orthorhombic Cu12Sn3Sb in Pmm2, No. 25 by DFT (r2SCAN) -> unit-cell volume 226.9 Å³, number of atoms in the cell 16, volume per atom 14.18 Å³
yavapaiite-type BaGeP2O8 by HISS+SOC -> unit-cell volume 312.0 Å³, number of atoms in the cell 24
fcc cobalt by DFT (PBE) -> unit-cell volume 43.58 Å³, number of atoms in the cell 4
Ge2In2O5 in P-3m1 by DFT-LDA -> unit-cell volume (9 atoms) 116.7 Å³
tetragonal Y2GaN3 in I4/mmm, No. 139 by DFT (PBEsol) -> unit-cell volume (12 atoms) 156.8 Å³
Cs2TaOBrCl4 in I4mm by r2SCAN+D3(BJ)-ATM -> unit-cell volume (18 atoms) 552.6 Å³, volume per atom 30.70 Å³
cubic iridium monosilicide (IrSi) in F-43m, No. 216 by PET-OMAD-S (machine-learned potential) -> unit-cell volume 148.5 Å³, number of atoms in the cell 8
CdP2 in Pna21 by DFT (r2SCAN) -> unit-cell volume 280.8 Å³, number of atoms in the cell 12
HgZn3Te2S2 in Cm by DFT (PBEsol) -> unit-cell volume 396.6 Å³, number of atoms in the cell 16, volume per atom 24.79 Å³
monoclinic Ca2ZrSnP3N in Pm, No. 6 by DFT (PBEsol) -> unit-cell volume (8 atoms) 158.4 Å³
Lu5TlWO12 in P1 by DFT (r2SCAN) -> unit-cell volume 246.2 Å³, number of atoms in the cell 19
monoclinic K2C2O4·H2O in C2/c, No. 15 by DFT (r2SCAN) -> unit-cell volume 556.6 Å³, number of atoms in the cell 44
B11 TiAg in P4/nmm by EAM (force field) -> unit-cell volume (4 atoms) 70.80 Å³
orthorhombic potassium aurate (KAuO2) in Pmmm, No. 47 by DFT (r2SCAN) -> unit-cell volume (Z = 1) 63.48 Å³, volume per atom 15.87 Å³
orthorhombic Al3PAs2 in Imm2, No. 44 by DFT (r2SCAN) -> unit-cell volume 264.3 Å³, number of formula units Z 2
trigonal LiAgB2C2 in P-3m1, No. 164 by PET-OMat-S (machine-learned potential) -> unit-cell volume 53.27 Å³, number of formula units Z 1
ZnTe in R3m by r2SCAN+D4 -> unit-cell volume (hexagonal axes, Z = 15) 846.8 Å³, volume per atom 28.23 Å³
trigonal PbSiP2 in P3m1, No. 156 by PBE+D3(BJ) -> unit-cell volume 101.4 Å³, number of atoms in the cell 4, volume per atom 25.34 Å³
Sc8C4N in R-3m by DFT (r2SCAN) -> unit-cell volume (hexagonal axes, Z = 3) 617.4 Å³
orthorhombic SrTiSiO5 in P212121, No. 19 by hybrid DFT (HSE06) -> unit-cell volume 421.1 Å³, number of atoms in the cell 32
Mg4TiSiO8 in F-43m by DFT (PBEsol) -> unit-cell volume (56 atoms) 558.7 Å³, volume per atom 9.977 Å³
V4O5F7 in P1 by r2SCAN+U -> unit-cell volume 197.1 Å³, number of atoms in the cell 16
BaSrIn4 in Imm2 by DFT (r2SCAN) -> unit-cell volume 376.1 Å³, number of formula units Z 2
monoclinic In2PAs in Pm, No. 6 by DFT (PBE) -> unit-cell volume (12 atoms) 333.8 Å³